DFT results

| formula | symmetry | functional | remark | result |
|---|---|---|---|---|
| YNiGa2 | R-3m | HSE12 | - | volume of the conventional unit cell (hexagonal axes) 217.3 Å³; number of atoms in the cell 12 |
| HfTaMo$_4$ | Cmmm, #65 | r2SCAN+SOC | - | cell volume (Z = 2) 200.8 Å³; volume per atom 16.74 Å³ |
| MgZnTe$_2$ | I-42d, #122 | hybrid DFT (HSE06) | - | volume of the unit cell 501.1 Å³; number of formula units Z 4; volume per atom 31.32 Å³ |
| ordered PbTe$_{0.5}$S$_{0.5}$ | P4/mmm, #123 | DFT-PBE | - | unit cell volume 126.0 Å³; number of atoms in the cell 4 |
| Au$_2$Se | P-3m1, #164 | DFT-PBEsol | - | unit cell volume (Z = 1) 58.35 Å³ |
| RuPdP | F-43m, #216 | BLYP | - | volume of the unit cell (Z = 4) 187.2 Å³; volume per atom 15.60 Å³ |
| Nb2Ga3 | P4/m | DFT (r2SCAN) | - | cell volume (10 atoms) 162.3 Å³ |
| ordered InP$_{0.8}$Sb$_{0.2}$ | Cm, #8 | DFT-PBEsol | - | unit-cell volume (20 atoms) 540.2 Å³ |
| W$_2$MnRu$_3$ | P4/mmm, #123 | PET-OMat-S (machine-learned potential) | not the ground state | unit cell volume (Z = 1) 85.70 Å³; volume per atom 14.28 Å³ |
| Cu2GaBS4 | Ama2 | DFT-PBEsol | - | unit cell volume 512.7 Å³; number of formula units Z 4 |
| TeSO$_4$ | Ima2, #46 | hybrid DFT (HSE06) | - | volume of the conventional unit cell (Z = 4) 366.2 Å³ |
| Hg$_{27}$AsS$_{26}$ | F-43m, #216 | HSEsol | - | unit cell volume 5422 Å³; number of formula units Z 4; volume per atom 25.10 Å³ |